DFT results

At the PET-MAD, harmonic, on a structure that the potential relaxed and DFT didn't level, BiSb2Se5 [Pnnm] shows a frequency of the softest zone-centre optic mode with a machine-learning interatomic potential (negative when imaginary) of 5 cm^-1, a ML-potential frequency of the top Gamma-point phonon excluding the LO shift of 231 cm^-1, a MLIP-predicted frequency of the softest cell-doubling mode (negative for an unstable mode) of 3 cm^-1, an imaginary soft-mode frequency from an ML potential (most negative value, 0 if none) of 0 cm^-1, a MLIP maximum phonon frequency of 231 cm^-1 and a mean phonon frequency ⟨ω⟩ (MLIP) of 110 cm^-1.